According to DFT (PBEsol), La2O3 (space group #62) has a conventional cell volume of 307.8 Å³ and a number of atoms in the cell of 20.
According to DFT (PBEsol), VInO4 (space group #141) has a conventional cell volume (24 atoms) of 292.8 Å³.
According to DFT (PBEsol), LiCu2SbSe4 (space group I-42m) has a conventional cell volume of 369.7 Å³ and a number of formula units Z of 2.
At the DFT-LDA level, ZrTiSe6 (space group Pm) shows a conventional cell volume of 168.4 Å³ and a number of formula units Z of 1.
At the DFT-LDA level, Ag3ZrS4 (space group #215) shows a conventional cell volume of 202.7 Å³ and a number of formula units Z of 1.
According to DFT (PBEsol), Zn3Ni2Y3 (space group #189) has a conventional cell volume (Z = 1) of 150.3 Å³ and a volume per atom of 18.79 Å³.
At the PET-OMAD-S (machine-learned potential) level, scheelite-type ReAgO4 shows a conventional cell volume (Z = 4) of 324.4 Å³.
According to r2SCAN+rVV10, GeFBr (space group #31) has a conventional cell volume of 129.3 Å³ and a number of formula units Z of 2.
According to PBE+D3, Al2GaSb3 (space group #156) has a conventional cell volume (Z = 1) of 177.3 Å³.
At the OFR2 level, HfCaSb (space group #129) shows a conventional cell volume of 152.9 Å³, a number of atoms in the cell of 6 and a volume per atom of 25.49 Å³.
According to HSEsol, PbGe (space group #44) has a conventional cell volume (Z = 8) of 487.3 Å³.
According to DFT (PBEsol), MoGaO4 (space group Cmmm) has a conventional cell volume of 125.0 Å³, a number of atoms in the cell of 12 and a volume per atom of 10.42 Å³.
According to r2SCAN meta-GGA, Ga5Ir2Sc5 (space group #71) has a conventional cell volume of 432.7 Å³ and a number of formula units Z of 2.
At the HSE06 hybrid DFT level, HgGe(PO4)2 (space group C2/m) shows a conventional cell volume (Z = 2) of 310.6 Å³ and a volume per atom of 12.94 Å³.
According to r2SCAN+rVV10, Sc2SI2 (space group #166) has a conventional cell volume (hexagonal axes, Z = 3) of 391.6 Å³.
According to PET-MAD-S 1.6 (machine-learned potential), hcp Mg (space group #194) has a conventional cell volume of 45.53 Å³ and a number of atoms in the cell of 2.
At the EAM (force field) level, Au4Zr (space group #87) shows a conventional cell volume (Z = 2) of 187.8 Å³ and a volume per atom of 18.78 Å³.
According to r2SCAN+U, Ti2Na2O5 (space group #43) has a conventional cell volume (72 atoms) of 1148 Å³.
At the PET-OMat-S (machine-learned potential) level, Zr2Pr2O5S2 (space group #139) shows a conventional cell volume (Z = 2) of 393.6 Å³.
At the r2SCAN meta-GGA level, Ti3VMo2Ru2N4 (space group C2) shows a conventional cell volume (24 atoms) of 278.4 Å³.
At the DFT (PBEsol) level, SnInNi2 (space group #187) shows a conventional cell volume (4 atoms) of 67.50 Å³ and a volume per atom of 16.88 Å³.
According to DFT (PBE), In2PAs (space group #160) has a conventional cell volume (hexagonal axes) of 336.1 Å³, a number of formula units Z of 3 and a volume per atom of 28.01 Å³.
At the vdW-DF-C09 level, PbCa3Se4 (space group #221) shows a conventional cell volume (Z = 1) of 211.6 Å³.
According to PET-OMAD-S (machine-learned potential), α-SnTe has a conventional cell volume (hexagonal axes) of 185.8 Å³ and a number of formula units Z of 3.